Simulation summary

Compound & Space group & System & Theory & Remark & Result \\
\hline
Zn$_{0.125}$Mg$_{0.875}$SiP$_{2}$ & I$\bar{4}$2d, #122 & disordered solid solution & DFT (r2SCAN) & - & enthalpy of mixing 5.5 meV per atom; Ω (regular solution model) 0.200 eV per shared site; ρ 2.40 g cm⁻³; (V − V$_{Vegard}$)/V$_{Vegard}$ 0.0 % \\
BaScMg2In2 & P-3m1 & - & vdW-DF-cx & - & ΔH$_{f}$ -0.3 eV/atom \\
Bi$_{8}$Se$_{3}$ & R$\bar{3}$m, #166 & (01$\bar{1}$2) surface plane, terminated by a half-occupied layer of Se over Bi & r2SCAN+rVV10 & - & surface energy 0.6 J m⁻² \\
Cs$_{2}$Ba$_{3}$Cu$_{2}$Sb$_{2}$S$_{10}$ & C2/m, #12 & - & r2SCAN+rVV10 & - & rms vibrational amplitude of Cs in the a direction at 298 K 0.130 Å; rms displacement u$_{rms}$ of Cs along [010] at T = 298 K 0.123 Å; square root of the c-axis mean-square displacement (MSD) of Cs at 298 K 0.131 Å; rms vibrational amplitude of Ba in the a direction at 298 K 0.118 Å; rms displacement u$_{rms}$ of Ba along [010] at T = 298 K 0.148 Å; square root of the c-axis mean-square displacement (MSD) of Ba at 298 K 0.110 Å \\
Pd$_{9}$CuGa$_{2}$ & P4/mmm, #123 & - & DFT (r2SCAN) & - & average volume per atom 14 Å³ per atom \\
rock-salt ScS & - & - & M06-SX & - & density of states N(E) averaged over approximately E$_{F}$ ± 0.4 eV 0.401 states/eV per atom \\
Ca2Rh3Al & R-3m & - & DFT (r2SCAN) & - & worst-axis ρ$_{0λ}$ 17.5 ×10⁻¹⁶ Ω m² \\
Ba4Au2CuAgAs4 & Imm2 & - & r2SCAN+rVV10 & - & ΔH$_{f}$ -1.0 eV/atom \\
CoPt$_{3}$ & P$\bar{6}$m2, #187 & - & DFT (r2SCAN) & - & free-carrier plasma frequency 7.08 eV; root-mean-square Fermi velocity 5.24 ×10⁵ m/s; product of electrical resistivity ρ and carrier mean free path λ 6.31 ×10⁻¹⁶ Ω m²; minimum plasma energy ħω_p 5.31 eV; max. plasma freq. 7.81 eV; electrical resistivity times electron mean free path (ρ·λ) for transport along the best axis 5.33 ×10⁻¹⁶ Ω m² \\
FeNi$_{2}$Ag & R$\bar{3}$m, #166 & - & PBEsol+SOC & - & net magnetic moment μ 1.0 μB/atom \\
CsKGa2H8 & R-3 & - & r2SCAN with spin–orbit coupling & - & electronic band gap at the r2SCAN+SOC level 5.26 eV \\
glassy La$_{0.53}$Hf$_{0.23}$Zr$_{0.17}$Si$_{0.07}$O$_{1.73}$ & - & - & r2SCAN with HSE06's shift & a learned potential made the glass & calculated optical band gap (Tauc) 5.346 eV; index of refraction at 633 nm 2.047 \\
Y$_{3}$Al$_{3}$Si$_{2}$ & Cmcm, #63 & - & DFT (r2SCAN) & - & absorption cross section per particle volume (C$_{abs}$/V) for a small sphere immersed in water, 400 to 700 nm 14 μm²/μm³; absorption cross section per particle volume (C$_{abs}$/V) for a small sphere immersed in water, 700 to 1350 nm 5.4 μm²/μm³ \\
BiTeCl & P63mc & - & optB88-vdW & - & average volume per atom 34 Å³ per atom \\
NaZnBe$_{2}$F$_{8}$ & C2/m, #12 & - & hybrid DFT (HSE06) & - & calculated band gap in one spin channel 9.59 eV \\
Cs$_{2}$Be$_{3}$Se$_{4}$ & Ibam, #72 & - & DFT (r2SCAN) & - & E_above_hull 0.0 meV per atom; cohesive energy E$_{c}$ 3.66 eV/atom; ρ 4.53 g cm⁻³ \\
K3UCl6 & P21/c & - & r2SCAN+U & - & volume magnetization μ$_{0M}$ 0.11 T \\
W$_{2}$SnS$_{3}$Se$_{3}$ & Cm, #8 & -0.8% biaxial strain parallel to (001) & r2SCAN+D3(BJ) & - & average volume per atom 21 Å³ per atom \\
CaAg$_{2}$SnBr$_{6}$ & R$\bar{3}$, #148 & - & r2SCAN+rVV10 & - & per-atom electron population of the occupied Ag(4d) states 9.9; barycentre of the filled part of the Ag 4d band referenced to the valence band edge E$_{v}$ -2.32 eV; per-atom electron population of the occupied Sn(5s) states 2.0; barycentre of the filled part of the Sn 5s band referenced to the valence band edge E$_{v}$ -5.07 eV; per-atom electron population of the occupied Sn(5p) states 1.4; per-atom electron population of the occupied Br(4p) states 5.5 \\
PdGeO$_{4}$ & C2/m, #12 & point defect As$_{\mathrm{Ge}}$, μ$_{i}$ fixed by the host's decomposition phases & r2SCAN+rVV10 with HSE06 band edges & further charges may be stable & defect formation energy at the valence band maximum (q = +1) -1.93 eV; defect formation energy at the valence band maximum (q = 0) 0.14 eV \\
PdZn$_{4}$ & Cmmm, #65 & - & DFT (r2SCAN) & - & real part ε$_{1}$ of the complex permittivity for 633 nm light -16; imaginary part of the relative permittivity at 633 nm 24 \\
Y3Fe2Co7 & R-3m & - & DFT (r2SCAN) & - & free-carrier plasma frequency 3.04 eV; root-mean-square Fermi velocity 2.92 ×10⁵ m/s; product of electrical resistivity ρ and carrier mean free path λ 18.2 ×10⁻¹⁶ Ω m²; minimum plasma energy ħω_p 2.97 eV; max. plasma freq. 3.17 eV; electrical resistivity times electron mean free path (ρ·λ) for transport along the best axis 16.4 ×10⁻¹⁶ Ω m² \\
LiAgSc$_{2}$Se$_{4}$ & I$\bar{4}$, #82 & - & r2SCANh & - & calculated E$_{gap}$ 2.7 eV \\
Sc$_{2}$TeO$_{6}$ & P4$_{2}$/mnm, #136 & point defect Sc$_{\mathrm{i}}$, growth conditions giving the lowest defect formation energy & r2SCAN with HSE06 band edges & - & formation energy with the Fermi level at midgap 4.27 eV \\
TlCuMnTe$_{2}$ & I$\bar{4}$m2, #119 & - & r2SCAN+rVV10 & - & barycentre of the filled part of the Mn 3d band referenced to the valence band edge E$_{v}$ -3.08 eV; per-atom electron population of the occupied Te(5s) states 1.8; barycentre of the filled part of the Te 5s band referenced to the valence band edge E$_{v}$ -11.49 eV; per-atom electron population of the occupied Te(5p) states 4.7; barycentre of the filled part of the Te 5p band referenced to the valence band edge E$_{v}$ -2.94 eV \\
4H-SiC & - & point defect Cu$_{\mathrm{C}}$, crystallographic site 2a located at 0, 0, 0.19 & r2SCAN with HSE06 band edges & further charges may be stable & ε(+3/+2) − E$_{v}$ 1.23 eV; E$_{c}$ − ε(+3/+2) 1.91 eV; ε(+2/+1) − E$_{v}$ 1.35 eV; E$_{c}$ − ε(+2/+1) 1.79 eV; ε(+1/0) − E$_{v}$ 1.87 eV; E$_{c}$ − ε(+1/0) 1.27 eV \\
BeSe(110) on cubic GaN(110) & - & - & r2SCAN+rVV10 & - & W$_{sep}$ 0.830 J m⁻²; shortest film–substrate distance 1.59 Å; interface dipole Δ 0.202 eV \\
CoGa$_{3}$(111) on SrMg$_{2}$As$_{2}$(0001) & - & - & r2SCAN+rVV10 & this method failed a lab check: work of separation & W$_{sep}$ 1.06 J m⁻² \\
Ca3Al3NbSi2O14 & P321 & - & DFT (r2SCAN) & - & electron Fröhlich coupling constant 9.20; effective longitudinal optical phonon frequency 60 meV \\
Nb$_{3}$PSe$_{3}$ & P6$_{3}$/m, #176 & - & DFT (r2SCAN) & - & mean interband ε″ (800–2500 nm) 21 \\
PtCd$_{5}$ & P$\bar{6}$m2, #187 & - & hybrid DFT (HSE06) & - & calculated E$_{gap}$ 0.0 eV \\
melt-quenched amorphous W$_{0.62}$Ni$_{0.38}$ & - & - & DFT (r2SCAN) & a learned potential made the glass & mass density 16.093 g cm⁻³; average number of nearest neighbors per atom 12.467; mean bond length 2.722 Å; formation energy 0.256 eV/atom \\